Computed values

Within GGA-PBEsol, K2GeCl6 (I4/m) (strained +1.5% in shear between [100] and [001]) is found to have a minimum optical phonon frequency ω_min at the Γ point (imaginary modes negative) of 25.44 cm^-1, an average electronic part of the relative permittivity of 3.056 and a static refractive index n(0) averaged over directions of 1.748.
Cd4SSeTe2 (P-42m) (strained +6.75% in shear between [001] and [100]) was studied in Stillinger-Weber (force field), where its minimum optical phonon frequency ω_min at the Γ point (imaginary modes negative) equals 77.67 cm^-1.
SrMgAgSn2 (I-4m2) (-1.5% [001] uniaxial strain) was studied in HSE03, where its minimum optical phonon frequency ω_min at the Γ point (imaginary modes negative) equals 38.92 cm^-1.
InMnGaF6 (P312) (+3% biaxial strain in the (0001) plane, other dimensions held) was studied in HSE, where its minimum optical phonon frequency ω_min at the Γ point (imaginary modes negative) equals 31.45 cm^-1.